Computed values

compound & symmetry & case & theory & remark & result & lab value \\
\hline
triclinic NbSe$_2$Cl$_2$ & P$\bar{1}$, No. 2 & $\mathrm{O_{Cl}}$, crystallographic site 2i, (x, y, z) = (0.16, 0.99, 0.78) & r²SCAN+rVV10 with HSE06 band edges & - & zero-phonon line for hole capture in charge state -1 1.30 eV; lattice reorganization energy λ (h⁺ capture, initial q = -1) 0.45 eV; average phonon energy for hole capture in charge state -1 29 meV; lower bound on the Huang–Rhys factor S for hole capture in charge state -1 15.9; classical barrier for nonradiative hole capture in charge state -1 0.39 eV; luminescence band maximum for radiative capture of a hole by the defect with charge -1 0.84 eV & - \\
orthorhombic Tl$_3$I$_2$Br & Immm, No. 71 & - & r²SCAN shifted to the HSE06 gap with spin–orbit coupling & - & refractive index at 589 nm for light polarized along a 2.70; refractive index at 589 nm for light polarized along b 2.69; refractive index for 589 nm light polarised parallel to the c-axis 2.70 & - \\
10H-SiC & P3m1, No. 156 & - & r2SCAN & signs depend on the cell's orientation & r$_{51}$^el 0.52 pm/V; r$_{13}$^el 0.54 pm/V; r$_{22}$^el 0.00 pm/V & - \\
FeIr3 & P4/mmm & - & r2SCAN & - & unscreened Drude plasma frequency ħω_p 5.51 eV; smallest principal value of unscreened ħω_p 4.56 eV; Q$_{LSP}$ (−ε′/ε″) at 633 nm 0.46; solar energy absorption of an opaque layer 25 %; luminous transmittance T$_{lum}$ for a 10 nm thin film 10 %; hyperbolic spectral bandwidth Δ(ħω) 0.00 eV & - \\
trigonal Ca$_6$Au$_2$N$_3$Cl & P$\bar{3}$m1, No. 164 & - & r²SCAN shifted to the HSE06 gap & - & theoretical E$_{onset}$ − E$_g$ 0.17 eV; direct optical absorption onset E$_{onset}$ at 10 μm⁻¹ 1.97 eV; α$_{dir}$(589 nm) 17 per μm; ideal solar cell efficiency for a 0.5 μm thick absorber with direct absorption only 26.6 % & - \\
H4FeO2Br2 & C2/m & - & LDA+U & - & frequency of the lowest Γ-point optical mode (negative values denote imaginary frequencies) 28.75 cm^-1 & - \\
tetragonal BeHg$_3$S$_4$(100) & I$\bar{4}$2m, No. 121 & t$_{film}$ = 5.6 Å & HSE06 & - & E$_{surf}$ 0.59 J/m2 & - \\
monoclinic Ca$_5$N$_2$S$_2$ & C2/m, No. 12 & - & r²SCAN shifted to the HSE06 gap & - & theoretical E$_{onset}$ − E$_g$ 0.28 eV; direct optical absorption onset E$_{onset}$ at 10 μm⁻¹ 3.26 eV; α$_{dir}$(589 nm) 0.00 per μm; ideal solar cell efficiency for a 0.5 μm thick absorber with direct absorption only 10.1 % & - \\
Y3Cu2 & Cmmm & - & HSE06 & - & N(E) within ~0.2 eV of E$_F$ 0.657 states/eV per atom & - \\
monoclinic AgAuSe$_4$ & P2/c, No. 13 & - & r2SCAN & - & band-gap shift per unit pressure -63.6 meV/GPa; theoretical slope of E$_g$ versus the natural logarithm of volume 2.18 eV; bulk modulus 34.4 GPa & - \\
monoclinic LiTlZnSe$_2$ & C2/m, No. 12 & - & SG4 & - & theoretical VBM–CBM gap 1.41 eV & - \\
tetragonal SrHCl & P4/nmm, No. 129 & - & r2SCAN & - & electric field gradient V$_{zz}$ at Sr 0.74 ×10²¹ V/m²; Sr quadrupolar asymmetry parameter η$_Q$ 0.00; unsigned quadrupole coupling constant (QCC) of Sr 5.48 MHz; frequency of the uppermost Sr NQR line 0.913 MHz; electric field gradient V$_{zz}$ at H 0.008 ×10²¹ V/m²; H quadrupolar asymmetry parameter η$_Q$ 0.00 & - \\
film of YPt$_2$(111) on NbAu$_2$(10$\bar{1}$0) & - & - & r²SCAN+rVV10 & - & work of separation 4.16 J/m2; shortest interatomic distance across the interface 2.68 Å; contact potential difference Φ(film) − Φ(substrate) 0.83 eV & - \\
Na3LaY2Se6 & C2/m & - & r2SCAN & - & r2SCAN gap without SOC 2.37 eV & - \\
Cd(0001) on top of hexagonal CdSe(0001)A & - & - & r²SCAN+rVV10 with HSE06 band edges & this method failed a lab check: a barrier's change between two metals on one substrate & n-type SBH 0.23 eV; p-type SBH 1.23 eV & - \\
amorphous Al$_{0.6}$Si$_{0.22}$Ti$_{0.18}$O$_{1.7}$ & - & - & r²SCAN with HSE06's shift & a learned potential made the glass & theoretical band gap energy by the Tauc method 4.343 eV; index of refraction (n) for 633 nm light 1.746 & - \\
trigonal BeMg$_3$SeTe$_3$ & P3m1, No. 156 & - & PET-MAD-S 1.6 (machine-learned potential) & - & bulk modulus B 41 GPa & - \\
cubic RbGaH$_4$ & F$\bar{4}$3m, No. 216 & +1% biaxial strain parallel to (111) & r²SCAN+D3(BJ)-ATM & - & frequency of the lowest Γ-point optical mode (negative values denote imaginary frequencies) 54.89 cm^-1; average high-frequency dielectric constant 2.545; mean long-wavelength refractive index 1.595; linear birefringence (e-ray index minus o-ray index) 0.001 & - \\
triclinic C$_{14}$H$_{28}$Al$_4$B$_2$Br$_{14}$N$_4$ & P$\bar{1}$, No. 2 & - & r²SCAN+rVV10 & - & shortest H–C distance 1.09 Å; shortest H–B distance 1.18 Å; shortest N–C distance 1.35 Å; shortest Al–Br distance 2.27 Å & - \\
orthorhombic HfZr$_2$N & Cmc2$_1$, No. 36 & -1.5% biaxial strain parallel to (010) & r2SCAN & - & N(E) within ~0.2 eV of E$_F$ 0.628 states/eV per atom; strain energy per atom 7.222 meV atom⁻¹; average in-plane stress (tensile positive) -4.233 GPa & - \\
tetragonal LaZnPO & P4/nmm, No. 129 & $\mathrm{C_{P}}$ & r²SCAN with HSE06 band edges & further charges may be stable & unpaired electron number in the q = 0 state 1; unpaired electron number in the q = -1 state 0.00 & - \\
orthorhombic Ti$_2$CrCN$_2$ & Immm, No. 71 & - & MACE-MPA-0 (machine-learned potential) & - & Hill shear modulus 163.4 GPa; VRH-averaged elastic modulus E 402.3 GPa; polycrystalline Poisson's ratio ν (Hill average) 0.231; aggregate compressional wave velocity V$_P$ 9.075 km/s; transverse sound velocity v$_t$ of the polycrystalline aggregate 5.369 km/s; elastic-constant Debye temperature T$_D$ 846.1 K & - \\
tetragonal Ta$_5$Si$_3$ & - & at a temperature of 600 K & r2SCAN & - & median mean free path of heat-carrying phonons 41 nm; median phonon group velocity (heat-carrying modes) 2.9 km/s; κ-weighted median phonon relaxation time 13 ps & - \\
tetragonal Mn$_2$Pt$_9$Sb & P4/mmm, No. 123 & - & r2SCAN & - & 5p-projected electron count per Sb site in the occupied bands 3.0; mean energy of the filled antimony 5p states measured from the Fermi level -5.76 eV & - \\
C10H14Cl6N4Sn & P-1 & - & r²SCAN+rVV10 shifted to the HSE06 gap & - & direct optical absorption onset E$_{onset}$ at 1 μm⁻¹ 4.48 eV; theoretical E$_{onset}$ − E$_g$ 1.00 eV; direct optical absorption onset E$_{onset}$ at 10 μm⁻¹ 4.73 eV; α$_{dir}$(589 nm) 0.00 per μm; ideal solar cell efficiency for a 0.5 μm thick absorber with direct absorption only 0.3 % & - \\
VTaS4 & P-1 & - & HSE06 & doubtful: it includes the strain energy of another functional's geometry & energy relative to the P2/c ordering -14.18 meV atom⁻¹ & - \\
trigonal CoPtNi & P3m1, No. 156 & +3% biaxial strain in (11$\bar{2}$0), no Poisson relaxation & PBEsol & doubtful & strain energy per atom 35.68 meV atom⁻¹ & - \\
rhombohedral Cd$_5$S$_2$Se$_3$ & R$\bar{3}$m, No. 166 & - & r2SCAN & - & frequency of the lowest Γ-point optical mode (negative values denote imaginary frequencies) 30.56 cm^-1 & - \\
trigonal BaSbBiO$_6$ & P312, No. 149 & - & PBEsol+U & - & theoretical direct band gap 1.934 eV & - \\
NiIn5 & I4/mcm & - & WC & - & volume 22.0 Å³ per atom & - \\
CdTe & P6422 & F on Te's site & DD-RSH-CAM & - & (+/0) donor level above the valence band 1.13 eV; (+/0) donor level below the conduction band 0.00 eV & CdTe (F-43m): defect level below the conduction band 13.71 meV (for F, donor, Te site, tentative assignment, photoluminescence) \\
orthorhombic Cu$_2$GeTe$_2$S & Imm2, No. 44 & - & r2SCAN & - & bulk modulus B 61 GPa & - \\